Calculations on IrCs2FCl5 [I4mm, no. 107] with r²SCAN+D3(BJ) yield a cell volume of 510.8 Å³ and a number of formula units Z of 2.
Calculations on Sn2CdO2I2 [C2/m, no. 12] with rev-vdW-DF2 yield a volume of the unit cell (14 atoms) of 351.4 Å³.
Calculations on SnAg2S2Te [Imm2, no. 44] with PBEsol yield a volume of the unit cell (Z = 2) of 314.3 Å³.
With r²SCANh, we obtain for LiCdBO3 (lithium cadmium borate) [P-1, no. 2] a unit cell volume (Z = 2) of 130.4 Å³.
With PET-MAD-S 1.6 (machine-learned potential), we obtain for La2SbSe [Fd-3m, no. 227] a cell volume (64 atoms) of 2027 Å³.
With PBEsol, we obtain for Al2Ga4P3Sb2As [R3, no. 146] a unit cell volume (hexagonal axes, Z = 3) of 836.3 Å³ and a volume per atom of 23.23 Å³.
With GFN1-xTB (tight binding), we obtain for In7PAs6 [R3m, no. 160] a volume of the conventional unit cell (hexagonal axes) of 1171 Å³ and a number of atoms in the cell of 42.
Calculations on LaH2I [P-3m1] with rVV10 yield a conventional cell volume of 168.9 Å³ and a number of atoms in the cell of 8.
With r²SCAN+rVV10, we obtain for Be2NaKF6 [P1, no. 1] a unit cell volume of 134.8 Å³ and a number of atoms in the cell of 10.
Calculations on WPO4F [C2/c, no. 15] with r²SCAN yield a conventional cell volume (28 atoms) of 370.8 Å³ and a volume per atom of 13.24 Å³.
Calculations on Nb3Tc4Ga2 [I4/mmm] with r²SCAN yield a volume of the unit cell (Z = 2) of 277.9 Å³.
Calculations on In3AlCl6 [Cmc21] with r²SCAN+rVV10 yield a cell volume V (40 atoms) of 1244 Å³.